Computed values

Task: estimate the DFT-r2SCAN result for AlAs3O9 (space group Cc, monoclinic).
Answer: elastic constant (C11) 114 GPa, elastic constant (C12) 51.0 GPa, elastic constant (C13) 23.3 GPa, elastic constant (C22) 135 GPa, elastic constant (C23) 40.6 GPa and elastic constant (C33) 91.9 GPa

Task: estimate the r²SCAN+rVV10 result for MgMnTe2 (space group P-4m2, tetragonal).
Answer: largest atomic moment 4.36 μB, magnetisation 0.00 T and lead of parallel spins over the best other order -59 meV per magnetic atom

Q: What does DFT-r2SCAN give for Ba2Cu3GaSn4 (space group P-4m2, tetragonal)?
A: The states at Fermi level with spin-orbit coupling is 0.38 per eV per atom.

Q: What does r²SCAN and r²SCAN+rVV10 give for Ag4ZrSe4 (space group I-42m, tetragonal)?
A: The electronic permittivity is 6.95, the ionic permittivity is 1.64, the refractive index is 2.64, the birefringence is 0.044, the reflectance below the gap is 0.202 and the electronic polarisability is 36.5 Å³ per formula unit.

Q: What does DFT-r2SCAN give for Ti3ZnGa2 (space group P4/mmm, tetragonal)?
A: The reflectance (450 nm) is 49 %, the reflectance (550 nm) is 48 %, the reflectance (633 nm) is 49 % and the reflectance (650 nm) is 49 %.

Q: What does DFT-HSE06 give for Pb7Ni8GeI8O48 (space group P1, triclinic)?
A: The formation energy is -0.7 eV per atom.

Task: estimate the r²SCAN+rVV10 result for Tl4As (space group P4/nbm).
Answer: colour CIELAB (L*) 82, colour CIELAB (a*) 1, colour CIELAB (b*) -3 and colour CIELAB (C*) 3

Q: What does MACE-MPA-0 (machine-learned potential) give for Sc2TiSbO6 (space group R3, rhombohedral)?
A: The formation energy is -2.9 eV per atom.

Task: estimate the r²SCAN + SOC result for Cs3KAg2As2 (space group Pm, monoclinic).
Answer: valence spin splitting 9 meV, valence spin splitting coefficient α 0.12 eV Å, conduction spin splitting 0.00 meV and conduction spin splitting coefficient α 0.10 eV Å

Q: What does DFT-r2SCAN give for WPt8Zn2 (space group C2/m, monoclinic)?
A: The volume is 15 Å³ per atom.

Q: What does r²SCAN+rVV10 shifted to the HSE06 gap give for NbPOCl8 (space group Pnma, orthorhombic)?
A: The onset of direct absorption at 1 per μm is 3.68 eV, the computed onset above band gap is 0.07 eV, the onset of direct absorption at 10 per μm is 4.04 eV, the direct absorption at 589 nm is 0.00 per μm and the efficiency of an ideal solar cell 0.5 μm thick by direct absorption is 0.5 %.

Q: What does r²SCAN with HSE06 band edges give for a F_O center in Mg2GeO4 (space group Imma, orthorhombic) (site 8h at 0 0.01 0.22)?
A: The unpaired electrons (charge +1) is 0.00, the unpaired electrons (charge 0) is 1 and the unpaired electrons (charge -1) is 0.00.

Q: What does HSE06 + SOC give for electrons in In3AlSb4 (space group I-42m)?
A: The Seebeck coefficient at 300 K (doping 1e+18 per cm³) is -125 μV/K, the Seebeck coefficient at 300 K (doping 1e+19 per cm³) is -46 μV/K and the Seebeck coefficient at 300 K (doping 1e+20 per cm³) is -64 μV/K.

Q: What does DFT-r2SCAN give for Ba5Pd2Au (space group I4/mcm, tetragonal)?
A: The states at the Fermi level is 0.61 per eV per atom.

Q: What does DFT-r2SCAN give for Sc6C2O3N (space group C2/m, monoclinic)?
A: The nearest neighbours (Sc–C) is 2.24 Å, the nearest neighbours (Sc–N) is 2.24 Å and the nearest neighbours (Sc–O) is 2.30 Å.

Task: estimate the r²SCAN+rVV10 result for AuNpI6 (space group C2/m, monoclinic).
Answer: volume 40 Å³ per atom

Q: What does DFT-HSE06 give for Ca3Au2Sn2 (space group C2/m)?
A: The computed band gap is 0.0 eV.

Q: What does r²SCAN+rVV10 with HSE06 band edges give for As on Se's site in In2TeSe4 (space group I4/m)?
A: The transition level above valence band (0/-1) is 0.69 eV and the transition level below conduction band (0/-1) is 1.36 eV.

Q: What does DFT-r2SCAN give for Sc2Ga3Al (space group P63/mmc, hexagonal)?
A: The field gradient Vzz (Sc) is -0.04 ×10²¹ V/m², the field gradient Vzz (Ga) is 3.79 ×10²¹ V/m², the field gradient's asymmetry (Ga) is 0.61, the quadrupole coupling size (Ga) is 15.7 MHz, the highest NQR line (Ga) is 8.31 MHz and the field gradient Vzz (Al) is 1.80 ×10²¹ V/m².

Task: estimate the DFT-PBEsol result for BaSr3Ni4Si4 (space group I4mm) (+2.25% biaxial strain in the (100) plane).
Answer: volume 24 Å³ per atom

Task: estimate the HSE06 + SOC result for mobile electrons in RhAsS (space group Pca21, orthorhombic).
Answer: highest power factor over relaxation time (300 K) 18 ×10¹⁰ W/(m K² s), highest power factor over relaxation time (600 K) 56 ×10¹⁰ W/(m K² s) and highest power factor over relaxation time (900 K) 90 ×10¹⁰ W/(m K² s)

Q: What does PET-MAD-S 1.6 (machine-learned potential) give for Nb2MoRu9 (space group P-3m1, trigonal)?
A: The volume is 14 Å³ per atom.

Task: estimate the DFT-r2SCAN result for In4GaP3Sb2 (space group R3m) (at 2 GPa).
Answer: lowest optical phonon at the zone centre (negative if imaginary) 27.76 cm⁻¹

Task: estimate the r²SCAN+rVV10 with HSE06 band edges result for a Nb_W center in 2H-WTe2 (remark: further charges may be stable).
Answer: unpaired electrons (charge 0) 1 and unpaired electrons (charge -1) 0.00

Q: What does r²SCAN with HSE06 band edges give for a Vac_C center in Al2CS (space group I-42d, tetragonal) (in the growth that favours it most) (remark: further charges may be stable)?
A: The formation energy with Fermi level at valence band top (charge +3) is -0.59 eV, the formation energy with Fermi level at valence band top (charge +2) is -0.79 eV, the formation energy with Fermi level at valence band top (charge +1) is 0.84 eV, the formation energy with Fermi level at valence band top (charge 0) is 2.85 eV and the formation energy with Fermi level at valence band top (charge -1) is 5.91 eV.

Q: What does BLYP give for Ca2Rh2Zn (space group Immm, orthorhombic)?
A: The lowest optical phonon at the zone centre (negative if imaginary) is 96.07 cm⁻¹.

Q: What does MACE-MPA-0 (machine-learned potential) give for BaLaAgS3 (space group Cmcm, orthorhombic) (-3% uniaxial strain along [001])?
A: The lowest optical phonon at the zone centre (negative if imaginary) is 43.68 cm⁻¹.

Q: What does r²SCAN+rVV10 give for SmOBr (space group P4/nmm, tetragonal) (at 300 K)?
A: The frequency below which heat is carried in 100 nm grains (50%) is 78 cm-1 and the frequency below which heat is carried in 100 nm grains (90%) is 419 cm-1.

Task: estimate the PBE+D3 result for Ca(OH)2 (space group P-3m1).
Answer: highest phonon at Γ with LO-TO splitting 3710 cm⁻¹

Q: What does r²SCAN + SOC give for valence-band holes in In2SnSe (space group I-42d, tetragonal) (remark: The undoped crystal's own electrons and holes change the coefficient by 10 μV/K or more up to 10¹⁹ per cm³ at 300 K, up to 10²⁰ at 600 K and up to 10²⁰ at 900 K, and the second set's often at heavier doping and lower temperature too. Those values, of which some even have their sign reversed, hang on the gap, and on giving electrons and holes the same relaxation time. r2SCAN can close a real gap)?
A: The Seebeck coefficient at 600 K (doping 1e+18 per cm³) is -56 μV/K, the Seebeck coefficient at 600 K (doping 1e+19 per cm³) is 16 μV/K, the Seebeck coefficient at 600 K (doping 1e+20 per cm³) is 205 μV/K and the Seebeck coefficient at 600 K (doping 1e+21 per cm³) is 118 μV/K.

Task: estimate the DFT-r2SCAN result for Y2CrNiSi2C (space group Cm, monoclinic).
Answer: mean Bader basin volume (Y) 14.7 Å³, mean Bader basin volume (Cr) 12.0 Å³, mean Bader basin volume (Ni) 14.3 Å³, mean Bader basin volume (Si) 20.9 Å³ and mean Bader basin volume (C) 14.0 Å³

Task: estimate the DFT-HSE06 result for interstitial Ge in AgAlGe2O6 (space group C2/c) (remark: further charges may be stable).
Answer: transition level above valence band (+1/0) 2.67 eV and transition level below conduction band (+1/0) 0.57 eV